Calculated properties

r2SCAN meta-GGA predicts that the (11-1) surface of TiIr2 (C2/m) has a surface energy per unit area of 2.7 J/m2. r2SCAN meta-GGA gives the (112) surface plane of Bi8SiF6 (C2/c, no. 15) a surface energy per unit area of 0.2 J/m2. r2SCAN meta-GGA predicts that the (0001) surface plane of CsC8 (P6222, no. 180) (half a plane of Cs termination above 8 C) has a surface energy per unit area of 0.2 J/m2. DFT (PBEsol) predicts that the (11-20) surface of SrAuAs (P63/mmc) (6.7 Å film) has a surface energy per unit area of 0.9 J/m2. r2SCAN+rVV10 predicts that the (103) surface plane of ordered BeTe0.5Se0.5 (I-42d, no. 122) has a surface energy per unit area of 0.8 J/m2. r2SCAN meta-GGA predicts that the (110) surface of Ir3Ge (I4/mcm) (ending in half a plane of Ir2Ge2 over Ir) has a surface energy per unit area of 2.7 J/m2. r2SCAN meta-GGA predicts that the (110) surface of ZrTa3Mn4 (Im-3m) (no spin) has a surface energy per unit area of 3.0 J/m2. r2SCAN meta-GGA gives the (101) surface of Nb4N5 (I4/m) (ending in N over Nb) a surface energy per unit area of 1.9 J/m2. r2SCAN meta-GGA predicts that the (11-21) surface plane of hexagonal CrSi2 (spin-paired calculation) has a surface energy per unit area of 2.2 J/m2. r2SCAN meta-GGA predicts that the (331) surface plane of IrAlSr2O6 (Fm-3m, no. 225) has a surface energy per unit area of 1.5 J/m2. DFT (PBEsol) gives the (10-10) surface plane of In2Ti4CN (P-3m1, no. 164) a surface energy per unit area of 1.9 J/m2. r2SCAN meta-GGA predicts that the (10-10) surface of Co6Si2B (P-62m) has a surface energy per unit area of 2.2 J/m2.